Calculated properties

* Mg<sub>6</sub>ZnAl (#65), ordered variant in Cmmm: r²SCAN mass per unit volume 2.458 g/cm^3, average distance from each atom to its closest neighbor 3.037 Å, lattice parameter a 6.122 Å, b 18.25 Å, lattice constant c 8.642 Å
* CrIr<sub>2</sub> (#63): r²SCAN mass per unit volume 17.67 g/cm^3, cohesive energy per atom 6.15 eV atom⁻¹, DOS at E<sub>F</sub> 0.721 per eV per atom
* CuGa<sub>2</sub>Si<sub>2</sub>N<sub>5</sub> (#4): r²SCAN mass per unit volume 5.27 g/cm^3, energy relative to competing phases 82 meV/atom, cohesive energy per atom 5.06 eV atom⁻¹
* chalcopyrite zinc silicon diphosphide (#122): r²SCAN mass per unit volume 3.41 g/cm^3, energy relative to competing phases -156 meV/atom, cohesive energy per atom 3.63 eV atom⁻¹; vs lab value: density = 3.39 g/cm³ (X-ray)
* SrCoPdO<sub>6</sub> (#162): r²SCAN mass per unit volume 4.929 g/cm^3, average distance from each atom to its closest neighbor 1.961 Å, lattice parameter a 4.998 Å, lattice constant c 10.87 Å
* BaCuTiH<sub>6</sub> (#216): GGA-PBEsol mass per unit volume 3.894 g/cm^3, average distance from each atom to its closest neighbor 1.948 Å, lattice parameter a 7.575 Å, mean distance between the barium site and the 12 closest atoms 2.679 Å
* BiMg<sub>2</sub>FeO<sub>6</sub> (#146): r²SCAN mass per unit volume 6.07 g/cm^3, energy relative to competing phases 31 meV/atom, cohesive energy per atom 4.67 eV atom⁻¹
* Co<sub>7</sub>Pd (#187): r²SCAN mass per unit volume 9.54 g/cm^3, cohesive energy per atom 4.59 eV atom⁻¹, DOS at E<sub>F</sub> 0.84 per eV per atom
* amorphous Zr-Ni (35 at.% Ni, balance Zr): r²SCAN (remark: a learned potential made the glass) dens. 7.15 g/cm^3
* amorphous zirconium titanium niobium oxide (Zr<sub>0.57</sub>Ti<sub>0.31</sub>Nb<sub>0.12</sub>O<sub>2.06</sub>): r²SCAN+rVV10 (remark: a learned potential made the glass) mass density ρ<sub>m</sub> 4.929 g/cm^3, E-modulus 124.586 GPa, mean number of nearest neighbours around a cation 6.149, average bond distance 2.065 Å, energy of formation -3.441 eV atom⁻¹
* LaMgGeI (#166): r²SCAN+D3(BJ) mass per unit volume 4.806 g/cm^3, average distance from each atom to its closest neighbor 2.959 Å, lattice parameter a 4.472 Å, lattice constant c 43.42 Å, mean distance between the magnesium site and the 4 closest atoms 2.750 Å
* MgFeO4 (Cmcm): r²SCAN mass per unit volume 3.35 g/cm^3, energy relative to competing phases 143 meV/atom, cohesive energy per atom 4.52 eV atom⁻¹
* Sc<sub>16</sub>Ge<sub>15</sub>MoO<sub>56</sub> (#12): r²SCAN mass per unit volume 5.20 g/cm^3, energy relative to competing phases 17 meV/atom, cohesive energy per atom 6.03 eV atom⁻¹
* amorphous Al-Y-O (cation ratio Al:Y = 53:47): r²SCAN+rVV10 (remark: a learned potential made the glass) dens. 4.20 g/cm^3
* LaNi3Ge2 (P63/mmc): r²SCAN mass per unit volume 7.88 g/cm^3, energy relative to competing phases 11 meV/atom, cohesive energy per atom 4.85 eV atom⁻¹, DOS at E<sub>F</sub> 0.58 per eV per atom
* SiAs4Te7 (P-3m1): vdW-DF-cx mass per unit volume 6.32 g/cm^3, energy relative to competing phases 33 meV/atom
* amorphous Sn63Zn26In11 oxide: r²SCAN+rVV10 (remark: a learned potential made the glass) dens. 6.47 g/cm^3
* pyrite-type SnN<sub>2</sub>: r²SCAN+rVV10 mass per unit volume 7.44 g/cm^3, energy relative to competing phases 269 meV/atom, cohesive energy per atom 4.09 eV atom⁻¹
* Cd2SeS (P-4m2), 1 + 1 superlattice: r²SCAN mass per unit volume 5.151 g/cm^3, average distance from each atom to its closest neighbor 2.580 Å, lattice parameter a 4.247 Å, lattice constant c 6.002 Å, average distance between S and its 4 nearest neighbours 2.559 Å, average distance between Se and its 4 nearest neighbours 2.642 Å
* antiperovskite Yb<sub>3</sub>SnO (#221): r²SCAN mass per unit volume 10.08 g/cm^3, energy relative to competing phases -69 meV/atom, cohesive energy per atom 4.21 eV atom⁻¹, DOS at E<sub>F</sub> 0.39 per eV per atom
* Ce<sub>2</sub>SnAt<sub>2</sub> (#166): r²SCAN+rVV10 mass per unit volume 6.71 g/cm^3, energy of formation including the spin-orbit interaction -1.003 eV atom⁻¹
* ZnNbN (#25): r²SCAN mass per unit volume 7.84 g/cm^3, energy relative to competing phases 37 meV/atom, cohesive energy per atom 5.09 eV atom⁻¹, DOS at E<sub>F</sub> 0.15 per eV per atom
* Heusler MgNi2In (Fm-3m): GGA-PBEsol mass per unit volume 7.52 g/cm^3, energy relative to competing phases 14 meV/atom, DOS at E<sub>F</sub> 0.57 per eV per atom
* C<sub>10</sub>H<sub>12</sub>N<sub>2</sub>O<sub>10</sub>Zn<sub>2</sub> (#14): r²SCAN+rVV10 mass per unit volume 2.17 g/cm^3